Simulation summary

When Cu2Sc3Y (Pmc2_1, no. 26) is calculated with r²SCAN, the Y-4d N(E_F) per eV per Y atom is 1.00, the Sc-3d N(E_F) per eV per Sc atom is 0.97 and the Cu-3d N(E_F) per eV per Cu atom is 0.070.
When InAg12Mg3 (P4/mmm, no. 123) is calculated with r²SCAN, the Ag-4d N(E_F) per eV per Ag atom is 0.038, the In-5s N(E_F) per eV per In atom is 0.099 and the In-5p N(E_F) per eV per In atom is 0.55.
When Ga3ZnMg3 (C2/m, no. 12) is calculated with r²SCAN, the Zn-3d N(E_F) per eV per Zn atom is 0.012, the Ga-4s N(E_F) per eV per Ga atom is 0.044 and the Ga-4p N(E_F) per eV per Ga atom is 0.46.
We ran r²SCAN+rVV10 on AuNdSb2 (P4/nmm, no. 129) and found that its Nd-5d N(E_F) per eV per Nd atom is 0.25, its Au-5d N(E_F) per eV per Au atom is 0.072, its Sb-5s N(E_F) per eV per Sb atom is 0.029 and its Sb-5p N(E_F) per eV per Sb atom is 0.35.
When PdCaSr2Ba (P4/mmm, no. 123) is calculated with r²SCAN, the Ba-5d N(E_F) per eV per Ba atom is 0.90, the Sr-4d N(E_F) per eV per Sr atom is 0.56, the Ca-3d N(E_F) per eV per Ca atom is 0.33 and the Pd-4d N(E_F) per eV per Pd atom is 0.051.
We ran r²SCAN on Au5Ag7 (C2/m, no. 12) and found that its Ag-4d N(E_F) per eV per Ag atom is 0.042 and its Au-5d N(E_F) per eV per Au atom is 0.069.
We ran r²SCAN on AgLa3 (P4/mmm, no. 123) and found that its La-5d N(E_F) per eV per La atom is 1.38, its La-4f N(E_F) per eV per La atom is 0.14 and its Ag-4d N(E_F) per eV per Ag atom is 0.070.
When ZrU2S5 (Pnma, no. 62) is calculated with r²SCAN, the U-6d N(E_F) per eV per U atom is 0.048, the U-5f N(E_F) per eV per U atom is 0.25, the Zr-4d N(E_F) per eV per Zr atom is 0.029 and the S-3p N(E_F) per eV per S atom is 0.009.
We ran r²SCAN+rVV10 on PaDyPo4 (Imm2, no. 44) and found that its Dy-5d N(E_F) per eV per Dy atom is 0.12, its Pa-6d N(E_F) per eV per Pa atom is 0.10, its Pa-5f N(E_F) per eV per Pa atom is 0.65 and its Po-6p N(E_F) per eV per Po atom is 0.090.
When Au4CuMg2La (R-3m, no. 166) is calculated with r²SCAN, the La-5d N(E_F) per eV per La atom is 0.94, the La-4f N(E_F) per eV per La atom is 0.088, the Cu-3d N(E_F) per eV per Cu atom is 0.076 and the Au-5d N(E_F) per eV per Au atom is 0.060.
When W2NI8 (P-1, no. 2) is calculated with r²SCAN+U+rVV10, the W-5d N(E_F) per eV per W atom is 0.21, the N-2p N(E_F) per eV per N atom is 0.025 and the I-5p N(E_F) per eV per I atom is 0.26.
When AlCo4Fe2Si (R-3m, no. 166) is calculated with r²SCAN, the Fe-3d N(E_F) per eV per Fe atom is 0.066, the Co-3d N(E_F) per eV per Co atom is 0.12, the Al-3p N(E_F) per eV per Al atom is 0.16 and the Si-3p N(E_F) per eV per Si atom is 0.20.
We ran r²SCAN on CaPt2Zn3 (P6/mmm) and found that its Ca-3d N(E_F) per eV per Ca atom is 0.40, its Pt-5d N(E_F) per eV per Pt atom is 0.17 and its Zn-3d N(E_F) per eV per Zn atom is 0.010.
When LaY3In4 (Pmma) is calculated with r²SCAN, the La-5d N(E_F) per eV per La atom is 0.73, the La-4f N(E_F) per eV per La atom is 0.080, the Y-4d N(E_F) per eV per Y atom is 0.66, the In-5s N(E_F) per eV per In atom is 0.046 and the In-5p N(E_F) per eV per In atom is 0.19.
When Mn3NiRh12 (P4/mmm) is calculated with r²SCAN, the Mn-3d N(E_F) per eV per Mn atom is 0.57, the Ni-3d N(E_F) per eV per Ni atom is 0.93 and the Rh-4d N(E_F) per eV per Rh atom is 1.14.
We ran r²SCAN+rVV10 on V4HgTe8 (F-43m, no. 216) and found that its Hg-5d N(E_F) per eV per Hg atom is 0.006, its V-3d N(E_F) per eV per V atom is 0.73, its Te-5s N(E_F) per eV per Te atom is 0.002 and its Te-5p N(E_F) per eV per Te atom is 0.12.
We ran r²SCAN+rVV10 on IrNi2Se6 (C2/m, no. 12) and found that its Ni-3d N(E_F) per eV per Ni atom is 0.17, its Ir-5d N(E_F) per eV per Ir atom is 0.31 and its Se-4p N(E_F) per eV per Se atom is 0.24.
When Au3MgSr2Sb4 (P-4m2, no. 115) is calculated with r²SCAN+rVV10, the Sr-4d N(E_F) per eV per Sr atom is 0.10, the Au-5d N(E_F) per eV per Au atom is 0.042, the Sb-5s N(E_F) per eV per Sb atom is 0.027 and the Sb-5p N(E_F) per eV per Sb atom is 0.17.
We ran r²SCAN on TcLi3H6 (Pnnm, no. 58) and found that its Tc-4d N(E_F) per eV per Tc atom is 0.99 and its H-1s N(E_F) per eV per H atom is 0.008.
When GaNi3V2 (Cmmm, no. 65) is calculated with r²SCAN, the V-3d N(E_F) per eV per V atom is 0.98, the Ni-3d N(E_F) per eV per Ni atom is 0.41, the Ga-4s N(E_F) per eV per Ga atom is 0.048 and the Ga-4p N(E_F) per eV per Ga atom is 0.21.
We ran r²SCAN on Pt7VCa2P3 (I-4m2, no. 119) and found that its Ca-3d N(E_F) per eV per Ca atom is 0.15, its V-3d N(E_F) per eV per V atom is 0.95, its Pt-5d N(E_F) per eV per Pt atom is 0.35 and its P-3p N(E_F) per eV per P atom is 0.29.
When Y8Ge3AsTe4 (R-3m) is calculated with r²SCAN+rVV10, the Y-4d N(E_F) per eV per Y atom is 0.27, the Ge-4s N(E_F) per eV per Ge atom is 0.001, the Ge-4p N(E_F) per eV per Ge atom is 0.067, the As-4s N(E_F) per eV per As atom is 0.001, the As-4p N(E_F) per eV per As atom is 0.034 and the Te-5s N(E_F) per eV per Te atom is 0.001.
We ran r²SCAN on MnRh3Al2 (P-3m1) and found that its Mn-3d N(E_F) per eV per Mn atom is 0.25, its Rh-4d N(E_F) per eV per Rh atom is 0.21 and its Al-3p N(E_F) per eV per Al atom is 0.11.
We ran r²SCAN on Al2Ir3Mg (P4/mmm, no. 123) and found that its Ir-5d N(E_F) per eV per Ir atom is 0.19 and its Al-3p N(E_F) per eV per Al atom is 0.091.